Computed values

With Boltzmann equation in r2SCAN, we obtain for monoclinic InAlTe3 [No. 9] a coherence fraction κC/(κP + κC) at 300 K from r2SCAN BTE calculations of 2.00 %, a r2SCAN Boltzmann-transport lattice thermal conductivity anisotropy (highest/lowest direction) at 300 K of 1.60, a smallest principal value of the lattice thermal conductivity tensor at 300 K calculated with the r²SCAN functional of 2.00 W/m-K, a mean fractional phonon linewidth at T = 300 K from r²SCAN Boltzmann transport calculations of 1.10 % and a Tr(κL)/3 at 300 K from DFT (r2SCAN) and the Boltzmann transport equation of 2.47 W/m-K.
With Boltzmann equation in r2SCAN+rVV10, we obtain for tetragonal In2AsP [No. 115] a coherence fraction κC/(κP + κC) at 300 K from r2SCAN BTE calculations of 0.00 %, a r2SCAN Boltzmann-transport lattice thermal conductivity anisotropy (highest/lowest direction) at 300 K of 1.07, a lattice contribution to the thermal conductivity along the least conducting axis at 300 K, calculated by solving the BTE with the r²SCAN functional of 36.00 W/m-K, a mean fractional phonon linewidth at T = 300 K from r²SCAN Boltzmann transport calculations of 0.80 % and an isotropically averaged lattice contribution to the thermal conductivity at 300 K (vdW-corrected r2SCAN) of 37.8 W/m-K.
Calculations on trigonal KAl3SnP4 [No. 156] with Boltzmann equation in r2SCAN+rVV10 yield a coherence fraction κC/(κP + κC) at 300 K from r2SCAN BTE calculations of 0.72 %, a lattice thermal conductivity anisotropy κ_max/κ_min at 300 K (dispersion-corrected r2SCAN) of 10.2, a smallest principal value of the lattice thermal conductivity tensor at 300 K from r²SCAN with van der Waals interactions of 1.53 W/m-K, a mean fractional phonon linewidth ⟨Γ/ω⟩ at T = 300 K from vdW-corrected r²SCAN of 0.6 % and a Tr(κL)/3 at 300 K from DFT (r2SCAN) and the Boltzmann transport equation of 10.98 W/m-K.
With Boltzmann equation in r2SCAN+rVV10, we obtain for hexagonal WSiP3 [No. 194] a coherence fraction κC/(κP + κC) at 300 K from r2SCAN BTE calculations of 0.00 % and a mean fractional phonon linewidth ⟨Γ/ω⟩ at T = 300 K from vdW-corrected r²SCAN of 0.2 %.
With Boltzmann equation in r2SCAN, we obtain for rhombohedral Y2S3 [No. 167] a coherence fraction κC/(κP + κC) at 300 K from r2SCAN BTE calculations of 3.28 %, a r2SCAN Boltzmann-transport lattice thermal conductivity anisotropy (highest/lowest direction) at 300 K of 1.20, a lattice contribution to the thermal conductivity along the least conducting axis at 300 K, calculated by solving the BTE with the r²SCAN functional of 5.51 W/m-K, a mean fractional phonon linewidth at T = 300 K from r²SCAN Boltzmann transport calculations of 1.58 % and an average lattice thermal conductivity at 300 K (r2SCAN) of 5.88 W/m-K.
Calculations on Ti3SnO8 [P2] with Boltzmann equation in r2SCAN yield a coherence fraction κC/(κP + κC) at 300 K from r2SCAN BTE calculations of 7.67 %, a r2SCAN Boltzmann-transport lattice thermal conductivity anisotropy (highest/lowest direction) at 300 K of 1.69, a lattice contribution to the thermal conductivity along the least conducting axis at 300 K, calculated by solving the BTE with the r²SCAN functional of 5.66 W/m-K, a mean fractional phonon linewidth at T = 300 K from r²SCAN Boltzmann transport calculations of 2.16 %, a Tr(κL)/3 at 300 K from DFT (r2SCAN) and the Boltzmann transport equation of 7.79 W/m-K and a r2SCAN orientationally averaged lattice thermal conductivity κ_lat for 20 nm grains at 300 K of 3.53 W/m-K.
Calculations on In7As5S3 [P3m1] with Boltzmann equation in r2SCAN+rVV10 yield a coherence fraction κC/(κP + κC) at 300 K from r2SCAN BTE calculations of 6.54 % and a mean fractional phonon linewidth at T = 300 K from r²SCAN Boltzmann transport calculations of 3.93 %.
Calculations on stannite CuZn2InS4 [No. 121] with Boltzmann equation in r2SCAN yield a coherence fraction κC/(κP + κC) at 300 K from r2SCAN BTE calculations of 1.00 %, a r2SCAN Boltzmann-transport lattice thermal conductivity anisotropy (highest/lowest direction) at 300 K of 1.01, a lattice contribution to the thermal conductivity along the least conducting axis at 300 K, calculated by solving the BTE with the r²SCAN functional of 13.44 W/m-K, a mean fractional phonon linewidth at T = 300 K from r²SCAN Boltzmann transport calculations of 1.50 % and an average lattice thermal conductivity at 300 K (r2SCAN) of 13.6 W/m-K.
With Boltzmann equation in r2SCAN, we obtain for monoclinic Cu2CdSnTeS3 [No. 8] a coherence fraction κC/(κP + κC) at 300 K from r2SCAN BTE calculations of 1.98 %, a r2SCAN Boltzmann-transport lattice thermal conductivity anisotropy (highest/lowest direction) at 300 K of 1.21, a lattice contribution to the thermal conductivity along the least conducting axis at 300 K, calculated by solving the BTE with the r²SCAN functional of 3.90 W/m-K, a mean fractional phonon linewidth at T = 300 K from r²SCAN Boltzmann transport calculations of 2.76 % and an average lattice thermal conductivity at 300 K (r2SCAN) of 4.33 W/m-K.
With Boltzmann equation in r2SCAN, we obtain for tetragonal Ag2CdSnTe4 [No. 121] a coherence fraction κC/(κP + κC) at 300 K from r2SCAN BTE calculations of 6.98 %, a r2SCAN Boltzmann-transport lattice thermal conductivity anisotropy (highest/lowest direction) at 300 K of 1.15, a lattice contribution to the thermal conductivity along the least conducting axis at 300 K, calculated by solving the BTE with the r²SCAN functional of 1.16 W/m-K, a mean fractional phonon linewidth at T = 300 K from r²SCAN Boltzmann transport calculations of 5.51 % and a Tr(κL)/3 at 300 K from DFT (r2SCAN) and the Boltzmann transport equation of 1.28 W/m-K.
With Boltzmann equation in r2SCAN, we obtain for tetragonal CoTa2O6 [No. 136] a coherence fraction κC/(κP + κC) at 300 K from r2SCAN BTE calculations of 10.00 % and a mean fractional phonon linewidth at T = 300 K from r²SCAN Boltzmann transport calculations of 3.10 %.
With Boltzmann equation in r2SCAN, we obtain for monoclinic Li8ZrW6N12 [No. 12] a coherence fraction κC/(κP + κC) at 300 K from r2SCAN BTE calculations of 1.07 % and a mean phonon Γ/ω (r2SCAN, 300 K) of 0.7 %.